Computed values

Task: estimate the r2SCAN+rVV10 result for As3Ba2Ta in Cmcm.
Answer: enthalpy of formation -1.11 eV atom⁻¹

Task: estimate the DFT-r2SCAN result for Cl4Na10O3 in I4/mmm.
Answer: enthalpy of formation -1.69 eV atom⁻¹

Task: estimate the DFT-r2SCAN result for GaHfW in Imma.
Answer: enthalpy of formation -0.27 eV atom⁻¹

Task: estimate the DFT-r2SCAN result for NaPuF4 in P4/mmm.
Answer: enthalpy of formation -3.77 eV atom⁻¹

Q: What does r2SCAN+U give for FeO24P6Ti4 in C2?
A: The enthalpy of formation is -2.76 eV atom⁻¹.

Task: estimate the r2SCAN+rVV10 result for Ca10Bi4O3 in I4/mmm.
Answer: enthalpy of formation -1.75 eV atom⁻¹

Task: estimate the DFT-r2SCAN result for Si2SrZn2 in I4/mmm.
Answer: enthalpy of formation -0.36 eV atom⁻¹

Q: What does rev-vdW-DF2 give for C12H14N4O6Zn in P-1 (remark: doubtful: it includes the strain energy of another functional's geometry)?
A: The enthalpy of formation is -0.43 eV atom⁻¹.